Computed values

1. CuAg2Au in P4/nmm: r2SCAN small-sphere absorption in water over the 400–700 nm range 35 μm²/μm³, small-sphere absorption in water over the 700–1350 nm range 0.76 μm²/μm³
2. orthorhombic LaRu₂Ga₅ in Immm, no. 71: r2SCAN small-sphere absorption in water over the 400–700 nm range 19 μm²/μm³, small-sphere absorption in water over the 700–1350 nm range 5.8 μm²/μm³
3. tetragonal Ca₄SiP in P4/mmm, no. 123: r2SCAN small-sphere absorption in water over the 400–700 nm range 9.5 μm²/μm³, small-sphere absorption in water over the 700–1350 nm range 2.5 μm²/μm³
4. HfCuBi in I4/mmm: r²SCAN+rVV10 small-sphere absorption in water over the 400–700 nm range 12 μm²/μm³, small-sphere absorption in water over the 700–1350 nm range 4.0 μm²/μm³
5. orthorhombic Cu₄Au₄Zn₃ in Immm, no. 71: r2SCAN small-sphere absorption in water over the 400–700 nm range 27 μm²/μm³, small-sphere absorption in water over the 700–1350 nm range 1.2 μm²/μm³
6. rhombohedral Ni₂CuSi₄ in R-3m, no. 166: r2SCAN small-sphere absorption in water over the 400–700 nm range 14 μm²/μm³, small-sphere absorption in water over the 700–1350 nm range 6.6 μm²/μm³
7. tetragonal La₂PtCu₃Sn₄ in P-4m2, no. 115: r2SCAN small-sphere absorption in water over the 400–700 nm range 18 μm²/μm³, small-sphere absorption in water over the 700–1350 nm range 6.7 μm²/μm³
8. orthorhombic Mo₃CrB₄ in Amm2, no. 38: r2SCAN small-sphere absorption in water over the 400–700 nm range 15 μm²/μm³, small-sphere absorption in water over the 700–1350 nm range 4.1 μm²/μm³